Simulation summary

crystal	space group	theory	Y-site V_zz [×10²¹ V/m²]	Th-site V_zz [×10²¹ V/m²]	η of the EFG at Th	Th quadrupolar coupling magnitude [MHz]	highest Th NQR frequency [MHz]
YTh₃P₄	Pm-3m, cubic	r2SCAN meta-GGA	0.00	-0.60	0.00	45.2	13.6